First-principles data

AgBi4Te2 (space group R3m) was studied in r2SCAN+rVV10, where its magnetic moment equals 0.00 μB per formula unit.

Within DFT (r2SCAN), MoAu5 intermetallic (space group P-62m) (remark: another spin order may be lower) is found to have a net moment of 1.09 μB per formula unit.

Ag2Ba2Bi2Na2Pb3Te7 (space group P3m1) was studied in r2SCANh, where its total magnetic moment per formula unit equals 0.00 μB.

Within r2SCAN+rVV10, Cs2PdCl4 (cesium tetrachloropalladate(II)) (space group P4/mmm) is found to have a magnetic moment of 0.00 μB/formula unit.

Within DFT (r2SCAN), the scandium tin sulfide Sc2SnS4 (space group Pnma) is found to have a net magnetic moment of 0.00 μB/formula unit.

the barium manganese osmium oxide BaMnOsO6 (space group P312) was studied in DFT (PBEsol) (remark: another spin order may be lower), where its magnetic moment equals 3.00 μB/formula unit.

the rubidium silver manganese fluoride Rb2AgMnF6 (space group Fm-3m) was studied in PBE+U (remark: another spin order may be lower), where its total magnetic moment equals 4.0 μB per formula unit.

Zr2Ti2Zn intermetallic (space group C2/c) was studied in DFT (r2SCAN), where its net magnetic moment equals 0.00 μB per formula unit.

the cerium indium oxide Ce3InO (space group Pm-3m) was studied in HSEsol (remark: another spin order may be lower), where its magnetic moment per formula unit equals 3.37 μB.

the actinium iron phosphide AcFe2P2 (space group I4/mmm) was studied in DFT (r2SCAN), where its net magnetic moment per formula unit equals 0.00 μB.

WS4 (space group P21) was studied in r2SCAN+rVV10, where its net magnetic moment equals 0.00 μB per formula unit.

Within PBEsol+SOC, MnRuNi2Al4 intermetallic (space group P4/mmm) (remark: another spin order may be lower) is found to have a magnetic moment of 2.17 μB/formula unit.

Within DFT (PBE), RuCoPtNi intermetallic (space group Pmmm) (remark: not the ground state) is found to have a total spin moment of 2.71 μB/formula unit.

full-Heusler MgPd2Sb was studied in DFT (PBE), where its magnetic moment equals 0.00 μB/formula unit.

RuFe5Pt2 intermetallic (space group Cmmm) was studied in DFT (r2SCAN) (remark: another spin order may be lower), where its net moment per formula unit equals 16.74 μB.

As2Ga2SZn (space group Imm2) was studied in DFT (r2SCAN), where its total magnetic moment per formula unit equals 0.00 μB.

Within r2SCAN+U, the chromium fluoride Cr3F8 (space group C2/m) is found to have a net moment of 0.00 μB/formula unit.

Within BEEF-vdW, FePt6In (space group P4/mmm) (remark: other calculations of this phase find no net moment) is found to have a magnetic moment per formula unit of 4.80 μB.

Within DFT (PBE), the lanthanum gadolinium vanadium oxide LaGdV2O6 (space group P4/mmm) (remark: not the ground state; doubtful: a reported test of magnetic order or of stability may not show what is said of it) is found to have a net moment of 8.93 μB per formula unit.

Within r2SCAN+rVV10, Sc2TiO5 (space group Pmmn) is found to have a magnetic moment of 0.00 μB per formula unit.

Within DFT (r2SCAN), the hafnium nickel boride HfNi3B2 (space group P6_222) is found to have a total spin moment per formula unit of 0.00 μB.

Within r2SCAN+rVV10, NaBiO2 (space group C2/c) is found to have a net moment per formula unit of 0.00 μB.

Mg2Ir intermetallic (space group I4/mmm) was studied in revTPSS, where its total spin moment equals 0.00 μB/formula unit.

the calcium indium chromium fluoride CaInCrF6 (space group P312) was studied in DFT-LDA (remark: another spin order may be lower), where its magnetic moment equals 3.00 μB/formula unit.

cooperite (platinum monosulfide) was studied in hybrid DFT (HSE06), where its magnetic moment equals 0.00 μB/formula unit.

HfMnCo intermetallic (space group Imma) was studied in WC (remark: not the ground state), where its magnetic moment equals 1.28 μB/formula unit.

the sodium neptunium chloride Na3NpCl6 (space group R-3) was studied in r2SCAN+U, where its net moment per formula unit equals 4.0 μB.

the zirconium niobium carbide Zr5NbC6 (space group C2/m) was studied in DFT (r2SCAN), where its net moment equals 0.00 μB per formula unit.

In8MoOSb15Sn3Zn4 (space group Pm) was studied in r2SCAN+rVV10 (remark: the magnetic order is undecided), where its magnetic moment per formula unit equals 0.00 μB.

Within rVV10, rock-salt ytterbium arsenide is found to have a net magnetic moment of 0.00 μB per formula unit.

MnPt2Sn4 intermetallic (space group R-3m) was studied in DFT-LDA (remark: other calculations of this phase find no net moment), where its total magnetic moment per formula unit equals 3.61 μB.

MnFeCo3Ni3 intermetallic (space group P4mm) was studied in DFT (PBEsol) (remark: another spin order may be lower), where its total spin moment per formula unit equals 11.92 μB.